Calculations on CaMnSbO6 (space group P-31c) with r2SCAN+U yield a mean Bader effective charge Q_B of Ca of 1.67 e, a mean Bader effective charge Q_B of Mn of 2.04 e, a mean Bader effective charge Q_B of Sb of 3.05 e and a mean Bader effective charge Q_B of O of -1.13 e.